DFT results

With rev-vdW-DF2, we obtain for HfNbPtS6 in P3m1 a near-Fermi-level density of states (DOS, window half-width ≈ 0.2 eV) of 0.290 states/eV per atom. Calculations on CaAgCuSi2 in I-4m2 (P = 3 GPa) with LDA yield a near-Fermi-level density of states (DOS, window half-width ≈ 0.2 eV) of 0.263 states/eV per atom. With HISS, we obtain for laitakarite (Bi4Se2S) (P = 3 GPa) a near-Fermi-level density of states (DOS, window half-width ≈ 0.2 eV) of 0.055 states/eV per atom. With SOGGA, we obtain for Sc3Zn4Si2 in P-62m a near-Fermi-level density of states (DOS, window half-width ≈ 0.2 eV) of 0.365 states/eV per atom.